Calculated properties

Crystal & Space group & Functional & Result \\
\hline
MgGaBr3 & #62 & DFT-r2SCAN & conventional cell volume 575.2 Å³; number of formula units Z 4 \\
CuGa4MnSe8 & R3m & DFT-HSE06 & cell volume V (hexagonal axes, 42 atoms) 913.1 Å³ \\